r2SCAN predicts that InAgZr<sub>2</sub> [Cmmm] has a cell volume (Z = 2) of 167.0 Å³.
r2SCAN gives Ni<sub>2</sub>La<sub>3</sub>Si<sub>3</sub> [Cmcm] a cell volume of 676.8 Å³, a number of formula units Z of 4 and a volume per atom of 21.15 Å³.
rVV10 predicts that PtSnVSe<sub>6</sub> [Cm] has a unit cell volume (Z = 2) of 421.7 Å³ and a volume per atom of 23.43 Å³.
PBE gives Ni<sub>2</sub>LaB<sub>2</sub>C [I4/mmm] a volume of the conventional unit cell (Z = 2) of 141.2 Å³.
r2SCAN gives CaCoCrVSe6 [P-1] a cell volume V of 1712 Å³, a number of formula units Z of 8 and a volume per atom of 21.40 Å³.
r2SCAN gives Zr<sub>30</sub>KGe<sub>8</sub>N<sub>10</sub>Te<sub>4</sub> [P2/m] a cell volume V (53 atoms) of 1017 Å³.
EAM (force field) predicts that Co2Cu4Al [C2/m] (remark: doubtful: it relaxed to a cell whose proportions differ from the given one's by over 8%) has a unit cell volume of 171.8 Å³ and a number of formula units Z of 2.
r2SCAN gives galena (PbS) [Fm-3m] a unit cell volume (Z = 4) of 213.2 Å³.
PBEsol predicts that TiB [I4<sub>1</sub>/amd] has a unit-cell volume (16 atoms) of 165.8 Å³ and a volume per atom of 10.36 Å³.
MACE-MPA-0 (machine-learned potential) predicts that W<sub>2</sub>CdMgO<sub>8</sub> [P2] has a conventional cell volume of 149.4 Å³ and a number of formula units Z of 1.
r2SCAN predicts that In<sub>3</sub>AgLa [C2/m] has a cell volume (Z = 4) of 513.4 Å³.
HSE06 gives CuAgSr<sub>2</sub>As<sub>2</sub> [P-6m2] a cell volume V of 143.5 Å³ and a number of formula units Z of 1.
PBE+D3(BJ) predicts that SbAlPAs [P3m1] has a cell volume V of 105.5 Å³, a number of formula units Z of 1 and a volume per atom of 26.37 Å³.
rigid-ion Morse (force field) gives NiMg<sub>2</sub>O<sub>3</sub> [Immm] a cell volume (12 atoms) of 113.0 Å³ and a volume per atom of 9.413 Å³.
LDA predicts that As<sub>3</sub>P [P-1] has a unit cell volume of 161.7 Å³ and a number of atoms in the cell of 8.
r2SCAN gives TiMgN<sub>2</sub> [R-3m] a volume of the conventional unit cell (hexagonal axes, 12 atoms) of 117.2 Å³ and a volume per atom of 9.769 Å³.
r²SCAN+rVV10 gives CaBr<sub>4</sub> [P-1] a unit cell volume of 305.6 Å³ and a number of atoms in the cell of 10.
GFN1-xTB (tight binding) predicts that ordered Ge<sub>0.875</sub>Sn<sub>0.125</sub> [P-43m] has a conventional cell volume (8 atoms) of 201.4 Å³.
SevenNet-0 (machine-learned potential) predicts that Zn<sub>2</sub>PdAg [P2/m] has a unit cell volume of 62.82 Å³ and a number of atoms in the cell of 4.
PBEsol gives ordered ZnGe<sub>0.5</sub>Si<sub>0.5</sub>P<sub>2</sub> [I-4] a volume of the unit cell (16 atoms) of 307.1 Å³.
r2SCAN predicts that Zn<sub>6</sub>AuNiRh<sub>4</sub> [I4/mmm] has a unit-cell volume of 322.9 Å³ and a number of formula units Z of 2.
r²SCAN+rVV10 predicts that Bi<sub>3</sub>MgCa<sub>2</sub>Rb<sub>3</sub> [Cmme] has a unit-cell volume (Z = 4) of 1430 Å³.
PBEsol gives scheelite-type CaSeO<sub>4</sub> a cell volume of 296.1 Å³, a number of atoms in the cell of 24 and a volume per atom of 12.34 Å³.
PBEsol gives AlTa [P-3m1] a unit cell volume of 67.75 Å³ and a number of atoms in the cell of 4.
r2SCAN gives Ba2Sr3Cl9 [C2] a conventional cell volume of 895.7 Å³ and a number of atoms in the cell of 28.
r²SCAN+rVV10 gives NbOF3 [Imm2] a volume of the conventional unit cell of 128.1 Å³ and a number of formula units Z of 2.
rVV10 gives MoSnS<sub>4</sub> [Cm] a unit cell volume (Z = 2) of 256.9 Å³.
r2SCAN predicts that VWO5 [Cm] has a unit cell volume of 180.5 Å³ and a number of atoms in the cell of 14.
r²SCAN+U+rVV10 gives PbScO(BO3) [Pnma] a unit cell volume (Z = 4) of 373.5 Å³.
PBEsol gives SnFe<sub>5</sub>N<sub>6</sub> [C2/m] a cell volume V (24 atoms) of 215.7 Å³.
mBEEF gives Al<sub>2</sub>InScO<sub>6</sub> [P-3m1] a unit cell volume of 106.8 Å³ and a number of atoms in the cell of 10.
r²SCAN+SOC predicts that Mg4RhNi [P4/mmm] has a unit cell volume (6 atoms) of 100.3 Å³.